Computed values

tetragonal CaZnF4(001) on cubic CaO(100) was studied in r2SCAN+rVV10, where its work of separation equals 0.895 J/m², its shortest distance across the interface equals 1.96 angstrom and its interfacial dipole energy equals 0.992 eV.

Within r²SCAN, Cu5Ge [Cmmm] is found to have an electronic DOS in a window of about ±0.2 eV centered on the Fermi energy of 0.293 states/eV per atom.

Within LDA, Mg2Zn2SSe3 [P-421m] is found to have a formation energy per atom of -1.00 eV per atom.

Rb2CaCeO4 [P2/m] was studied in r²SCAN, where its second-order elastic constant C44 equals 31.1 GPa, its second-order elastic constant C55 equals 28.0 GPa, its second-order elastic constant C66 equals 49.1 GPa, its second-order elastic constant C15 equals -4.6 GPa, its second-order elastic constant C25 equals 4.2 GPa and its second-order elastic constant C35 equals -1.6 GPa.

Within r2SCAN+SOC, CB electrons in Al2SiTe [I-42d] is found to have a Seebeck coefficient at 900 K and a carrier concentration of 1e+18 cm⁻³ of -634 μV/K, a Seebeck coefficient at 900 K and a carrier concentration of 1e+19 cm⁻³ of -444 μV/K, a Seebeck coefficient at 900 K and a carrier concentration of 1e+20 cm⁻³ of -252 μV/K and a Seebeck coefficient at 900 K and a carrier concentration of 1e+21 cm⁻³ of -101 μV/K.

Sr3Ca2Rh2 [C2/m] was studied in r²SCAN, where its second-order elastic constant C44 equals 16.9 GPa, its second-order elastic constant C55 equals 11.1 GPa, its second-order elastic constant C66 equals 13.6 GPa, its second-order elastic constant C15 equals -4.4 GPa, its second-order elastic constant C25 equals -3.4 GPa and its second-order elastic constant C35 equals 2.4 GPa.

BaPd2InSi [P4/nmm] was studied in r²SCAN, where its spectral width of the hyperbolic regime equals 0.00 eV and its mean imaginary dielectric constant ε₂ due to interband transitions at wavelengths of 800 to 2500 nm equals 36.

Ag3SbF12(1-10) surface [P-1] (F termination above F and F, from the bulk band edges) was studied in HSE, where its surface ionisation energy equals 8.93 eV.

Within r2SCAN shifted to the HSE06 gap, Cs2CrTe3O12 [R-3m] is found to have a long-wavelength limit of the optical refractive index n∞ of 1.98, an optical dielectric constant of 3.93, a refractive index at 589 nm of 2.07, a Δn (long-wavelength limit) of 0.161, a birefringence (λ = 589 nm) of 0.261 and a direct-transition absorption onset at α = 1 × 10⁴ cm⁻¹ of 2.47 eV.

LaGaF [R-3m] was studied in r²SCAN, where its Bader partial charge averaged over La sites equals 1.75 e, its Bader partial charge averaged over Ga sites equals -0.89 e and its Bader partial charge averaged over F sites equals -0.86 e.

Within HISS, a freestanding sheet of CdI2-type silicon disulfide [P-3m1] (1L) is found to have a calculated energy gap of 2.74 eV.

CaFeTeO6 [P-31c] was studied in r2SCAN+U, where its O 2p orbital occupancy per atom equals 5.0 and its occupied O 2p band center relative to the valence band maximum equals -2.88 eV.

Within r²SCAN, Ca2AuZn [P21/m] (remark: metallic, and in good metals electrons carry most of the heat) is found to have a ratio of bulk to shear moduli (K/G) of 2.59, a longitudinal speed of sound of 3.43 km/s, a transverse speed of sound of 1.73 km/s, a Debye sound velocity vD of 1.94 km/s, a Debye temp. of 196 K and a κ_min of 0.44 W/mK.

Within r2SCAN+rVV10, a random solid solution of ZnSn(As1−xPx)2 (x = 0.25) [I-42d] is found to have a formation energy per atom of -0.25 eV per atom.

Within HSE, AuO [P21/c] is found to have a calculated smallest direct gap of 1.17 eV, a calculated band gap with SOC of 1.18 eV and a calculated lowest direct energy gap with spin–orbit effects of 1.18 eV.

V2PTe2 [R-3m] was studied in r2SCAN+rVV10, where its magnitude of the spin contribution to the vanadium magnetic moment in the presence of SOC equals 1.35 Bohr magnetons.

Within r2SCAN+rVV10, Co2MnNb4Se12 [C2/m] is found to have a Co 3d contribution to N(EF) in states per eV per Co atom of 0.17, a Mn 3d contribution to N(EF) in states per eV per Mn atom of 0.65, a Nb 4d contribution to N(EF) in states per eV per Nb atom of 0.52 and a Se 4p contribution to N(EF) in states per eV per Se atom of 0.060.

Within r2SCAN+rVV10, KTl2NdBr6 [R3] is found to have an effective mass of electrons of 2.20 m_e.

Holes in AgF [P63/mmc] was studied in HSE06+SOC, where its Seebeck coefficient at 300 K and a carrier concentration of 1e+18 cm⁻³ equals 755 μV/K, its Seebeck coefficient at 300 K and a carrier concentration of 1e+19 cm⁻³ equals 557 μV/K, its Seebeck coefficient at 300 K and a carrier concentration of 1e+20 cm⁻³ equals 361 μV/K and its Seebeck coefficient at 300 K and a carrier concentration of 1e+21 cm⁻³ equals 176 μV/K.

Within r2SCAN shifted to the HSE06 gap, Cs2RbCuF6 [Fm-3m] is found to have a direct-transition absorption onset at α = 10 × 10⁴ cm⁻¹ of 4.33 eV, a 589 nm absorption coefficient due to k-conserving transitions of 0.00 per μm and an ideal PCE at 0.5 μm absorber thickness (direct transitions only) of 0.0 %.

Within GGA-PBEsol, Ba3P2 (barium phosphide) [P-3m1] is found to have a lowest optical phonon frequency at Γ (imaginary shown as negative) of 68.13 cm^-1.

RbGdO2 [R-3m] (temperature: 300) was studied in Boltzmann equation in PET-OMat, on a structure that the potential relaxed and DFT didn't, where its ratio of coherences' conductivity κC to total lattice thermal conductivity at 300 K (Boltzmann equation, machine-learned force field) equals 3.46 %, its relative weight of the four-phonon channel in the scattering of phonons that carry heat, from MLIP-based Boltzmann transport at 300 K equals 16.1 %, its phonon mean-free-path at a normalised accumulated thermal conductivity of 0.5 at 300 K (Peierls–Boltzmann equation, ML interatomic potential) equals 13.0 nm, its lattice thermal conductivity along the a axis at 300 K from the Boltzmann transport equation with a machine learning interatomic potential equals 5.71 W/mK, its lattice contribution to the thermal conductivity along b at 300 K (Boltzmann transport, ML interatomic potential) equals 5.71 W/mK and its lattice thermal conductivity κL in the c direction at 300 K from the phonon BTE with a machine learning interatomic potential equals 2.90 W/mK.

Within r2SCAN+U shifted to the HSE06 gap, Mg14MnCrO16 [Pmmm] is found to have a calculated blueshift of the absorption onset from the bandgap of 0.21 eV, a direct-transition absorption onset at α = 10 × 10⁴ cm⁻¹ of 4.85 eV, a 589 nm absorption coefficient due to k-conserving transitions of 0.00 per μm and an ideal PCE at 0.5 μm absorber thickness (direct transitions only) of 2.4 %.

Within r2SCAN+rVV10, C6H12CuN4OS2 [Cc] is found to have a copper electric field gradient (Vzz) of -8.85 ×10²¹ V/m², a Cu quadrupolar asymmetry parameter ηQ of 0.39, a size of the Cu NMR quadrupolar coupling CQ of 47.1 MHz, a highest pure quadrupole resonance frequency of copper of 24.1 MHz, an oxygen electric field gradient (Vzz) of -17.3 ×10²¹ V/m² and an O quadrupolar asymmetry parameter ηQ of 0.81.

Y3CrAl3Ge2 [P-62m] was studied in r²SCAN, where its V/N equals 20.0 Å³ per atom.

Within r²SCAN, Y2ZnGa [P4/mmm] is found to have a reflectivity (450 nm) of 57 %, a reflectivity (550 nm) of 56 %, a reflectivity (633 nm) of 56 % and a reflectivity (650 nm) of 56 %.

Within GW (G0W0@r2SCAN), Hf2ZrSnS8 [P2/m] is found to have a calculated Eg (direct) of 1.717 eV.

Nb4Al [Fmmm] was studied in r²SCAN, where its Bader partial charge averaged over Nb sites equals 0.04 e and its Bader partial charge averaged over Al sites equals -0.15 e.

Substitutional selenium on the phosphorus site in B6P (boron subphosphide) [R-3m] (optimal growth conditions for forming the defect) was studied in r2SCAN with HSE06 band edges (remark: further charges may be stable), where its defect formation energy E^f for a mid-gap Fermi level equals 0.32 eV.

Sc4MgZn [P4/mmm] was studied in r²SCAN, where its minimum scandium–zinc bond distance d_min equals 2.90 angstrom and its minimum scandium–magnesium bond distance d_min equals 3.22 angstrom.

ZnO [P63mc] was studied in r²SCAN, where its a-axis lattice thermal conductivity at 300 K (r2SCAN, phonon BTE) equals 37.16 W/mK, its lattice thermal conductivity along the b axis at 300 K (BTE, r2SCAN) equals 37.16 W/mK, its κph ∥ c (300 K, BTE, r2SCAN) equals 36.95 W/mK, its cutoff MFP giving half of the total lattice thermal conductivity at 300 K by the BTE with the r2SCAN meta-GGA equals 97.4 nm, its Tr(κL)/3 of the isotopically pure material at 300 K (BTE, r2SCAN functional) equals 40.94 W/mK and its four-phonon scattering fraction for heat-carrying modes at 300 K from the Boltzmann transport equation with r2SCAN equals 13.2 %. Experimentally, ZnO (wurtzite, P63mc) has a thermal conductivity of 60 W/(m K) (in the basal plane) and a thermal conductivity of 69 W/(m K) (along c).

Ru2Rh9Pt [P4/mmm] was studied in r²SCAN, where its ρλ figure of merit along the worst transport axis equals 8.26 ×10⁻¹⁶ Ω m².